First-principles data

Compound	Space group	Theory	Remark	Magnetic moment [μB per formula unit]
RhMnNi2O6	R3	r2SCAN+U	-	6.0
TiMn5N4	P4/mmm	r2SCAN	the magnetic order is undecided	0.00
RhAu	I41/amd	optPBE-vdW	another spin order may be lower	0.94
Y5Cu4Zr10N20	C2/m	r2SCAN	the magnetic order is undecided	0.74
Al2Mn	P4/mmm	r2SCAN	other calculations of this phase find no net moment	1.87
Al7Fe5Y	Imm2	r2SCAN	-	10.55
GaMg2LiS4	I-42m	r2SCAN	-	0.00
NiRbPF6	P3	HSE06	another spin order may be lower	2.00
Cu2HfMg	P4/mmm	r2SCAN	-	0.33
OsEu2H6	Fm-3m	r2SCAN	-	14.00
ReWCo2O8	P2	PBE+U	doubtful; another spin order may be lower	5.00
Sc6MgS8	P-1	r2SCAN	-	0.00